{"compound": "EuSrHfZrO6", "space_group": "F-43m", "method": "DFT (PBE)", "remark": "another spin order may be lower", "net moment [μB/formula unit]": 7.0}
{"compound": "Li4AgI5", "space_group": "I-4, no. 82", "method": "r²SCAN+rVV10", "net moment per formula unit [μB]": 0.00}
{"compound": "copper aluminate spinel", "method": "revTPSS", "net magnetic moment per formula unit [μB]": 1.00}
{"compound": "PdPtAl2", "space_group": "Fm-3m", "method": "r2SCAN meta-GGA", "net magnetic moment [μB/formula unit]": 0.00}
{"compound": "CeCoSb2", "space_group": "P4/nmm, no. 129", "method": "r2SCAN meta-GGA", "net moment [μB/formula unit]": 0.4}
{"compound": "Ti6IrPd", "space_group": "Pm-3, no. 200", "method": "r2SCAN meta-GGA", "magnetic moment per formula unit [μB]": 0.85}
{"compound": "HfVS3Te", "space_group": "P3m1, no. 156", "method": "HSE06 hybrid DFT", "remark": "doubtful: the k-mesh, or the interpolation on it, may be too coarse; another spin order may be lower", "magnetic moment [μB per formula unit]": 1.44}
{"compound": "Mg2Mn2SeTe3", "space_group": "P3m1, no. 156", "method": "DFT (PBE)", "remark": "not the ground state", "magnetic moment [μB per formula unit]": 9.94}
{"compound": "Ta2CN", "space_group": "R-3m, no. 166", "method": "DFT (PBE)", "total magnetic moment [μB per formula unit]": 0.00}
{"compound": "BSe (boron monoselenide)", "space_group": "R-3m, no. 166", "method": "r²SCAN+rVV10", "total spin moment [μB per formula unit]": 0.00}
{"compound": "Sc3SbTe", "space_group": "P4/nmm", "method": "r2SCAN meta-GGA", "remark": "the magnetic order is undecided", "net moment per formula unit [μB]": 0.00}
{"compound": "Rb2MgSnO4", "space_group": "I-4, no. 82", "method": "HSE06 hybrid DFT", "magnetic moment [μB/formula unit]": 0.00}